We ran r2SCAN with HSE06 band edges on a K dopant on a Ba site (K_Ba) in rhombohedral barium metatitanate (in the growth that favours it most) (remark: further charges may be stable) and found that its formation energy (charge -1, Fermi level at VBM) is 1.99 eV.
When a Dy dopant on a Cd site (Dy_Cd) in Cd3Se2S (space group Cc, #9) (site 4a at 0 0.08 0, in the growth that favours it most) is calculated with r2SCAN+rVV10 with HSE06 band edges, the formation energy (charge +1, Fermi level at VBM) is -0.25 eV and the formation energy (charge 0, Fermi level at VBM) is 1.42 eV.
When a S dopant on a F site (S_F) in Ba2Ti4O9F2 (space group C2/m, #12) (in the growth that favours it most) is calculated with r2SCAN with HSE06 band edges (remark: further charges may be stable), the formation energy (charge +3, Fermi level at VBM) is -4.38 eV, the formation energy (charge +2, Fermi level at VBM) is -1.77 eV, the formation energy (charge 0, Fermi level at VBM) is 3.36 eV and the formation energy (charge -1, Fermi level at VBM) is 5.69 eV.
We ran r2SCAN with HSE06 band edges on a Li dopant on a Zn site (Li_Zn) in Zn3Mo2O9 (space group P2_1/m, #11) (site 2e at 0.1 0.25 0.76, in the growth that favours it most) (remark: further charges may be stable) and found that its formation energy (charge +1, Fermi level at VBM) is 2.72 eV and its formation energy (charge -1, Fermi level at VBM) is 2.75 eV.
We ran r2SCAN with HSE06 band edges on Ti on Al's site in Ca4Al2Si2O11 (space group C2) (in the growth that favours it most) and found that its formation energy (charge +1, Fermi level at VBM) is -3.31 eV, its formation energy (charge 0, Fermi level at VBM) is 0.94 eV, its formation energy (charge -1, Fermi level at VBM) is 6.49 eV, its formation energy (charge -2, Fermi level at VBM) is 12.59 eV and its formation energy (charge -3, Fermi level at VBM) is 18.76 eV.
When interstitial H in InSiSe3 (space group C2/m) (in the growth that favours it most) is calculated with r2SCAN+rVV10 with HSE06 band edges, the formation energy (charge +1, Fermi level at VBM) is 0.92 eV, the formation energy (charge 0, Fermi level at VBM) is 1.95 eV and the formation energy (charge -1, Fermi level at VBM) is 2.22 eV.
We ran r2SCAN+rVV10 with HSE06 band edges on a Tm dopant on a Bi site (Tm_Bi) in rhombohedral dibismuth triselenide (space group R-3m, #166) (in the growth that favours it most) and found that its formation energy (charge +2, Fermi level at VBM) is 0.90 eV and its formation energy (charge 0, Fermi level at VBM) is 0.10 eV.
When a H interstitial defect (H_i) in Ba2Ca(BO3)2 (space group C2/m, #12) (in the growth that favours it most) is calculated with r2SCAN with HSE06 band edges, the formation energy (charge +1, Fermi level at VBM) is -1.34 eV and the formation energy (charge -1, Fermi level at VBM) is 5.65 eV.
We ran r2SCAN with HSE06 band edges on a C dopant on an As site (C_As) in BeZnGe2As4 (space group I-42m, #121) (in the growth that favours it most) and found that its formation energy (charge 0, Fermi level at VBM) is 2.62 eV and its formation energy (charge -1, Fermi level at VBM) is 2.64 eV.
We ran r2SCAN with HSE06 band edges on interstitial H in ZnPt3O6 (space group Cmmm) (in equilibrium with the phases into which the crystal would decompose) and found that its formation energy (charge +1, Fermi level at VBM) is 0.57 eV and its formation energy (charge 0, Fermi level at VBM) is 1.75 eV.